C11H13BrO3 (C2)
functional: r2SCAN+rVV10
electron effective mass at 16° from the normal to the ab plane: 4.0 mₑ
me*[010]: 4.2 mₑ
electron effective mass at 16° from the a axis: 11 mₑ

Nb8Fe (Fmmm), (011) surface
functional: r2SCAN+rVV10
surface energy γ: 2.75 J m-2

α-quartz SiO2 (P3_221), Hf_i migration, charge state +4
functional: DFT (r2SCAN)
remark: r2SCAN's barrier changed by +0.37 eV from the smaller supercell to the larger, so it may not be converged in the cell's size
migration barrier along [0 0 1]: 1.13 eV
3D migration energy Em (upper bound): 1.74 eV

wolframite NiWO4, at T = 300 K
functional: r2SCAN+U
phonon thermal conductivity (κph): 9.2 W m⁻¹ K⁻¹
isotopically pure lattice thermal conductivity: 9.3 W m⁻¹ K⁻¹
κL at 100 nm grain size: 6.0 W m⁻¹ K⁻¹
lattice contribution to the thermal diffusivity: 3.2 mm²/s
heat capacity at constant volume (Cv): 2.84 MJ/(m³ K)
specific-heat-weighted anharmonic phonon linewidth in percent of frequency: 1.6

Pb2Fe(CN)6 (P-3)
functional: r2SCAN+rVV10
K0: 27 GPa

HoRh(110) on top of GaSb(110)
functional: r2SCAN+rVV10 with HSE06 band edges
remark: this method failed a lab check: a barrier's change between two metals on one substrate; 4f levels left out
Schottky barrier to the conduction band: 0.38 eV
Schottky barrier to the valence band: 0.23 eV

La2LuSbO7 (Imma)
functional: r2SCAN shifted to the HSE06 gap
absorption threshold for vertical transitions at α = 1 μm⁻¹: 4.77 eV
calculated optical absorption onset relative to Eg: 0.43 eV
absorption threshold for vertical transitions at α = 10 μm⁻¹: 5.87 eV
direct contribution to the absorption coefficient at 589 nm: 0.00 per μm
ideal solar conversion efficiency of a 0.5 micron thick PV cell without phonon-assisted absorption: 0.0 %

ordered Ge0.0625Si0.9375 (P1)
functional: a search for surface states (r2SCAN)
remark: may differ on a face or cut of like energy
calculated total extent of surface states into the band gap: 0.76 eV

LaZn3As3 (R-3)
functional: DFT (r2SCAN)
K0: 63 GPa

α′-Ag3In (Pm-3m), at T = 300 K
functional: DFT (r2SCAN)
third-order anharmonic force in classically sampled thermal configurations as a percent of the harmonic force: 25
four-phonon share of heat-carrying phonon scattering in per cent: 20
percentage of κ_lat carried by phonon coherences: 10

NaMgH3 (Pnma), holes
functional: r2SCAN with spin–orbit coupling
thermopower at 300 K for a doping level of 1e+18 cm⁻³: 535 μV/K
thermopower at 300 K for a doping level of 1e+19 cm⁻³: 338 μV/K
thermopower at 300 K for a doping level of 1e+20 cm⁻³: 157 μV/K
thermopower at 300 K for a doping level of 1e+21 cm⁻³: 82 μV/K

infinite-layer SrCuO2, La_Sr center, 1-in-8 replacement
functional: PBEsol+DMFT
largest local d moment surviving at long times in the paramagnet: 0.099 Bohr magnetons
maximum short-time (τ = 0) d-shell moment: 0.683 Bohr magnetons